Computed values

Formula & Symmetry & Case & Method & Remark & Result \\
\hline
monoclinic Li$_{2}$Se$_{3}$U & C2/m & - & r2SCAN meta-GGA & - & formation energy -1.5 eV/atom \\
Cu$_{2}$MnAl Heusler alloy & - & - & rev-vdW-DF2 & - & formation energy -0.1 eV/atom \\
Y4NO3 & Pm-3m & - & r2SCAN meta-GGA & - & intrinsic resistivity at 300 K 24 μΩ cm \\
Ca$_{4}$Al$_{5}$ & P6$_{3}$/mmc & - & r2SCAN meta-GGA & - & R at λ = 450 nm 55 %; R at λ = 550 nm 56 %; R at λ = 633 nm 57 %; R at λ = 650 nm 57 % \\
TbPd2Sn & Fm-3m & - & r2SCAN meta-GGA & - & plasma frequency ω$_{p}$ 4.4 eV; square root of the mean-square Fermi velocity 0.55 ×10⁶ m/s; ħω_ln 3.4 meV; coupling-weighted RMS phonon energy 5.3 meV; λ⟨(ħω)²⟩ 59 meV²; phonon energy at 50% of the integrated e-ph coupling strength λ 3.0 meV \\
NaYMgWO$_{6}$ & P2$_{1}$ & - & HSE06 hybrid DFT & - & calculated direct band gap 5.13 eV; calculated band gap with SOC 5.00 eV; calculated min. direct gap (incl. SOC) 5.05 eV \\
monoclinic indium monoselenide & C2/m & mobile holes (h⁺) & HSE06 + spin-orbit coupling & - & Seebeck coefficient α for a doping density of 1e+18/cm³ at 900 K 612 uV/K; Seebeck coefficient α for a doping density of 1e+19/cm³ at 900 K 415 uV/K; Seebeck coefficient α for a doping density of 1e+20/cm³ at 900 K 230 uV/K; Seebeck coefficient α for a doping density of 1e+21/cm³ at 900 K 93 uV/K \\
Ca3HfSi2O9 & P21/c & - & r2SCAN meta-GGA & - & B/G 1.94; longitudinal acoustic velocity 6.76 km s⁻¹; v$_{t}$ 3.74 km s⁻¹; average sound velocity 4.16 km s⁻¹; Debye characteristic temperature 528 K; κ$_{min}$ 1.4 W/(m K) \\
WAu & Cmme & - & HSE06 hybrid DFT & - & lowest optical phonon frequency at Γ (imaginary shown as negative) -35.43 cm-1 \\
BaAgZn$_{2}$ & Fm$\bar{3}$m & - & HSE12s & - & density of states within about 0.2 eV of the Fermi energy 0.820 states/eV per atom; ⟨v$_{F}$⟩ 4.532 10⁵ m/s \\
MgZrRh & P4/nmm & (100) surface, 6.5 Å film & HSE06 hybrid DFT & - & electron work function 3.3 eV \\
AmOBr (americium oxybromide) & P4/nmm & - & r2SCAN meta-GGA & - & number of electrons in occupied 6d states per Am atom 1.2; mean energy of the filled americium 6d states measured from the Fermi level -4.13 eV; number of electrons in occupied 5f states per Am atom 6.2; mean energy of the filled americium 5f states measured from the Fermi level -0.86 eV; number of electrons in occupied 2p states per O atom 4.7; mean energy of the filled oxygen 2p states measured from the Fermi level -3.90 eV \\
Nb10C7 & C2/m & - & r2SCAN meta-GGA & - & Im ε$_{inter}$ at ħω = 0.5 eV 87; Im ε$_{inter}$ at ħω = 0.75 eV 55; Im ε$_{inter}$ at ħω = 1 eV 41; Im ε$_{inter}$ at ħω = 1.25 eV 34; Im ε$_{inter}$ at ħω = 1.5 eV 29; Im ε$_{inter}$ at ħω = 2 eV 22 \\
Mg$_{2}$CdY$_{3}$Cu$_{3}$ & Amm2 & -1.5% biaxial strain in the (001) plane & HISS & - & volume per atom 21 A^3/atom \\
LiFeF$_{3}$ & P2$_{1}$/m & - & r²SCAN+U & - & energy above the convex hull 44 meV/atom; crystal density 3.55 g/cm^3 \\
MgNi$_{3}$Sn$_{2}$ & P6/mmm & - & r2SCAN meta-GGA & - & magnesium electric field gradient (V$_{zz}$) 0.34 ×10²¹ V/m²; η of the EFG at Mg 0.00; size of the Mg NMR quadrupolar coupling C$_{Q}$ 1.64 MHz; highest pure quadrupole resonance frequency of magnesium 0.492 MHz; nickel electric field gradient (V$_{zz}$) 3.71 ×10²¹ V/m²; η of the EFG at Ni 0.24 \\
Ba$_{3}$Ag$_{3}$In$_{8}$ & C2/m & - & r2SCAN meta-GGA & - & ω$_{p}$ 3.20 eV; root mean square (RMS) electron velocity on the Fermi surface 4.77 ×10⁵ m/s; λ × ρ$_{0}$ 25.3 ×10⁻¹⁶ Ω m²; minimum plasma frequency 2.81 eV; maximum plasma frequency 3.78 eV; figure of merit ρλ along the optimal transport axis 19.2 ×10⁻¹⁶ Ω m² \\
FeNbTe5 & Cmcm & - & r²SCAN+rVV10 & - & DOS at E$_{F}$ with SOC 0.31 per eV per atom \\
VPt3 & P21/m & (100) surface, 9.4 Å film & MGGAC & - & calculated bandgap 0.0 eV \\
Hg7SeTe6 & Cm & Br substituting for Te (site 2 of 6), 1 in 18 & GGA-PBEsol & - & calculated electronic gap between occupied and empty levels 0.000 eV \\
ordered ZnSnAs$_{1.5}$Sb$_{0.5}$ & C2 & - & GGA-PBEsol & - & lowest optical phonon frequency at Γ (imaginary shown as negative) 53.75 cm-1 \\
ScIn$_{3}$S$_{6}$ & P2$_{1}$/m & - & r2SCAN meta-GGA & - & mean vibrational wavenumber of the Sc sublattice 170 cm-1; mean vibrational wavenumber of the In sublattice 114 cm-1; mean vibrational wavenumber of the S sublattice 234 cm-1 \\
La$_{2}$FeRu$_{3}$ & R$\bar{3}$m & - & r2SCAN meta-GGA & - & formation energy -0.1 eV/atom \\
Y2AsSe & I41/amd & - & r2SCAN meta-GGA & - & λ at the reflectance dip 680 nm; dip reflectivity R$_{dip}$ 4 % \\
NdNiB$_{5}$O$_{10}$ & P2$_{1}$/c & - & r²SCAN+U & - & effective mass of holes in the b direction 5.8 m_0; hole mass 7° off the ab-plane normal 13 m_0; hole effective mass at 7° from the a axis 22 m_0 \\
Ba$_{2}$YCu$_{3}$O$_{6}$F & Pmmm & - & r²SCAN shifted to the HSE06 gap & - & static index of refraction (electronic only) 2.33; ε$_{inf}$ 5.41; refractive index at 589 nm 2.57; birefringence Δn at long wavelengths 0.394; birefringence Δn at 589 nm 0.603; direct absorption onset at α = 1 μm⁻¹ 3.03 eV \\
La$_{2}$Mo$_{3}$O$_{12}$ (lanthanum(III) molybdate) & P$\bar{4}$2$_{1}$m & - & r2SCAN meta-GGA & - & highest thickness-shear piezoelectric coupling K² 1.0 %; maximum effective transverse piezoelectric coefficient e$_{31}$,f 0.15 C/m2; (e$_{31}$,f²/ε)_max 0.3 GPa \\
SrCaNF & R3m & - & r2SCAN meta-GGA & - & ε$_{inf}$ 4.15; ionic dielectric constant ε$_{ion}$ 14.5; refractive index n 2.04; birefringence Δn 0.188; electronic zero-frequency reflectivity R(0) 0.117; electronic polarizability 8.34 Å³ per formula unit \\
CsRbNpO$_{4}$ & I4mm & - & r²SCAN shifted to the HSE06 gap & - & static index of refraction (electronic only) 1.91; ε$_{inf}$ 3.66; refractive index at 589 nm 1.97; birefringence Δn at long wavelengths 0.002; birefringence Δn at 589 nm 0.025; Abbe number 23 \\
Cs$_{2}$ZnHfS$_{4}$ & Fddd & - & r²SCAN+rVV10 shifted to the HSE06 gap & - & static index of refraction (electronic only) 2.00; ε$_{inf}$ 4.02; refractive index at 589 nm 2.07; birefringence Δn at long wavelengths 0.103; birefringence Δn at 589 nm 0.117; Abbe number 20 \\
C$_{24}$H$_{26}$CuO$_{4}$ & P$\bar{1}$ & - & r²SCAN+rVV10 & - & copper electric field gradient (V$_{zz}$) 4.20 ×10²¹ V/m²; η of the EFG at Cu 0.64; size of the Cu NMR quadrupolar coupling C$_{Q}$ 22.4 MHz; highest pure quadrupole resonance frequency of copper 11.9 MHz \\
CaRuSi$_{3}$ & I4mm & - & r2SCAN meta-GGA & metallic, and in good metals electrons carry most of the heat & B/G 3.82; longitudinal acoustic velocity 5.85 km s⁻¹; v$_{t}$ 2.58 km s⁻¹; average sound velocity 2.91 km s⁻¹; Debye characteristic temperature 336 K; κ$_{min}$ 0.92 W/(m K) \\